Computed values

compound	method	remark	valence-band offset (film minus the substrate) [eV]	conduction-band offset (film minus the substrate) [eV]
TbN (100)/GeS (100) junction, coincidence cell 2	r2SCAN+rVV10 with HSE06 band edges	4f levels left out	-0.314	-1.27
I4/mmm Tb2O2Te(101) on P63/mmc WSe2(0001)	r2SCAN+rVV10 with HSE06 band edges	4f levels left out	0.695	1.04
Ca₂SnO₄ (010)/AgGaSe₂ (101) junction	r2SCAN+rVV10 with HSE06 band edges	-	-2.64	0.44
AgInS₂ (110)/AlInP₂ (100) [zincblende (110)] junction	r2SCAN+rVV10 with HSE06 band edges	not checked against measurements	-0.41	-1.14
ZnIn₂Se₄ (100)/CaSe (100) junction	r2SCAN+rVV10 with HSE06 band edges	-	-1.47	-2.50
SiC (110) (F4̄3m)/SrMg₂Bi₂ (0001) junction	r2SCAN+rVV10 with HSE06 band edges	-	-1.78	-0.12
CdCl₂ (0001)/WSe₂ (0001) junction, coincidence cell 2	r2SCAN+rVV10 with HSE06 band edges	-	-3.71	-0.265
MgSiAs₂ (001)/Ge (100) junction, coincidence cell 2	HSE	this method missed its lab check	-1.05	-0.01
rhombohedral InSe (0001)/BaSe₃ (101) junction	r2SCAN+rVV10 with HSE06 band edges	-	-0.33	-1.06
BaBiO₃ (001)/ZnGa₂O₄ (111) junction, coincidence cell 3	r2SCAN+rVV10 with HSE06 band edges	-	1.87	-1.97
Ga₄GeO₈ (001)/InP (100) junction, coincidence cell 2	r2SCAN+rVV10 with HSE06 band edges	-	-3.91	-1.04
P4/nmm PbClF(001) on P63/mmc MoSe2(0001)	r2SCAN+rVV10 with HSE06 band edges	-	-2.76	0.123